{"formula": "cubic CaO (100) with a cubic Sc2O3 (100) overlayer", "xc": "r²SCAN+rVV10", "work of separation (WoS) [J m⁻²]": 1.19, "minimum atom–atom distance between film and substrate [Å]": 1.97, "interface dipole potential step ΔV [eV]": 0.95}
{"formula": "P4/nmm SnO(001) on Pbca PdSe2(001)", "xc": "r²SCAN+rVV10", "work of separation (WoS) [J m⁻²]": 0.30, "minimum atom–atom distance between film and substrate [Å]": 3.52, "interface dipole potential step ΔV [eV]": -0.64}
{"formula": "tetragonal PbTiO3 (100) with an α-Ge3N4 (10-10) overlayer", "xc": "r²SCAN+rVV10", "work of separation (WoS) [J m⁻²]": 1.96, "minimum atom–atom distance between film and substrate [Å]": 1.76, "interface dipole potential step ΔV [eV]": 0.44}
{"formula": "P63/mmc Mg(10-11) on I-42d MgSiAs2(100), fit 3", "xc": "r²SCAN+rVV10", "remark": "this method failed a lab check: work of separation", "work of separation (WoS) [J m⁻²]": 1.23}
{"formula": "P63/mmc MoS2(0001) on Imma Ca3GeO(011)", "xc": "r²SCAN+rVV10", "work of separation (WoS) [J m⁻²]": 0.90, "minimum atom–atom distance between film and substrate [Å]": 2.85}
{"formula": "I41/a SrWO4(001) on F-43m CuCl(100)", "xc": "r²SCAN+rVV10", "work of separation (WoS) [J m⁻²]": 0.574, "minimum atom–atom distance between film and substrate [Å]": 2.21, "interface dipole potential step ΔV [eV]": -0.756}
{"formula": "I4/mmm Y2BiO2(101) on Fm-3m Ar(100)", "xc": "r²SCAN+rVV10", "remark": "this method failed a lab check: work of separation", "work of separation (WoS) [J m⁻²]": 0.155}
{"formula": "cubic InAs (110) with a cubic GaSb (110) overlayer", "xc": "r²SCAN+rVV10", "interfacial separation energy per unit area [J m⁻²]": 1.39, "d_min across the interface [Å]": 2.45, "interfacial dipole shift [eV]": 0.00}